DFT results

Crystal  Symmetry  Theory  Unit cell volume (Z = 2) [Å³]
CoCr2  I4/mmm  PBEsol  64.56